First-principles data

At the r²SCAN level, TiCuSiAs [#129] shows a plasma frequency of 3.22 eV, a rms Fermi velocity of 5.00 ×10⁵ m/s, a resistivity times mean free path of 24.8 ×10⁻¹⁶ Ω m², a lowest plasma frequency of 2.11 eV, a highest plasma frequency of 3.65 eV and a resistivity times mean free path along best axis of 20.4 ×10⁻¹⁶ Ω m². According to r²SCAN, Sr$_2$AuGe$_3$ [#69] has a permittivity at 633 nm (ε1) of 11 and a permittivity at 633 nm (ε2) of 16. At the r²SCAN level, CaRuO3 [Pnma] shows a net moment of 0.4 μB/atom. At the r²SCAN level, the (11-20) face of C40 VSi$_2$ shows a work function of 4.3 eV. As measured, VSi2 (P6222) has a work function of 3.2 eV (298 K). According to r2SCAN shifted to the HSE06 gap, CsAsO$_3$ [#14] has an onset of direct absorption at 1 per μm of 5.92 eV, a computed onset above band gap of 0.38 eV, an onset of direct absorption at 10 per μm of 6.46 eV, a direct absorption at 589 nm of 0.00 per μm and an efficiency of an ideal solar cell 0.5 μm thick by direct absorption of 0.0 %. According to r2SCAN+rVV10, K2ScCrSe4 [P2/m] has an energy above hull of 24 meV/atom, a cohesive energy of 4.06 eV/atom and a density of 4.17 g/cm³. At the r²SCAN level, BaNiAuSn$_2$ [#129] shows a wavelength (dip in reflectance) of 420 nm and a reflectance (dip in reflectance) of 35 %. According to r²SCAN, the (10-10) surface of Zr3Co2CuAl3 [P-62m] (ending in half a plane of ZrCuAl over Al) has a surface energy of 2.3 J/m2.